Computed values

Crystal; Space group; Theory; Result
Pt6Cu3Al; P21/m; DFT (r2SCAN); "distance to the convex hull 38 meV per atom; cohesive energy 5.30 eV/atom; density of states at the Fermi energy 0.59 per eV per atom; unenhanced Sommerfeld coefficient γ 13.9 mJ/(mol K²); ρ 16.43 g cm⁻³; SOC-corrected formation energy -0.349 eV/atom"
trigonal GaMg2Y3; #164; DFT (r2SCAN); "distance to the convex hull 44 meV per atom; cohesive energy 3.40 eV/atom; density of states at the Fermi energy 0.81 per eV per atom; unenhanced Sommerfeld coefficient γ 11.52 mJ/(mol K²); ρ 4.16 g cm⁻³"
trigonal BGe6Nb10; #162; DFT (r2SCAN); "distance to the convex hull 0.0 meV per atom; cohesive energy 6.13 eV/atom; density of states at the Fermi energy 0.40 per eV per atom; unenhanced Sommerfeld coefficient γ 16.1 mJ/(mol K²); ρ 8.37 g cm⁻³"
Sc5Co2Ni; I4/mcm; DFT (r2SCAN); "distance to the convex hull 75 meV per atom; cohesive energy 4.48 eV/atom; density of states at the Fermi energy 0.66 per eV per atom; unenhanced Sommerfeld coefficient γ 12.48 mJ/(mol K²); ρ 4.58 g cm⁻³"
tetragonal Al2CoNb; #123; DFT (r2SCAN); "distance to the convex hull 27 meV per atom; cohesive energy 5.05 eV/atom; density of states at the Fermi energy 0.39 per eV per atom; unenhanced Sommerfeld coefficient γ 3.68 mJ/(mol K²); ρ 6.10 g cm⁻³"
orthorhombic Al6Fe5Rh; #65; DFT (r2SCAN); "distance to the convex hull 35 meV per atom; cohesive energy 4.56 eV/atom; density of states at the Fermi energy 0.28 per eV per atom; unenhanced Sommerfeld coefficient γ 7.8 mJ/(mol K²); ρ 5.94 g cm⁻³"
tetragonal InPdPt2; #119; DFT (r2SCAN); "distance to the convex hull 42 meV per atom; cohesive energy 4.88 eV/atom; density of states at the Fermi energy 0.51 per eV per atom; unenhanced Sommerfeld coefficient γ 4.84 mJ/(mol K²); ρ 15.66 g cm⁻³; SOC-corrected formation energy -0.391 eV/atom"
orthorhombic Rh5Sn2Y; #71; DFT (r2SCAN); "distance to the convex hull 136 meV per atom; cohesive energy 5.17 eV/atom; density of states at the Fermi energy 0.87 per eV per atom; unenhanced Sommerfeld coefficient γ 16.32 mJ/(mol K²); ρ 9.64 g cm⁻³; SOC-corrected formation energy -0.435 eV/atom"